DFT results

## MgZnO2 (R-3m), at 300 K
r2SCAN meta-GGA results
wavenumber below which vibrational modes carry 50% of the heat current: 113 cm-1
wavenumber below which vibrational modes carry 90% of the heat current: 370 cm-1

## Cu$_{6}$MoSe$_{8}$Ti (P-42m), temp. 600 K
r2SCAN meta-GGA results
wavenumber below which vibrational modes carry 50% of the heat current: 31 cm-1
wavenumber below which vibrational modes carry 90% of the heat current: 65 cm-1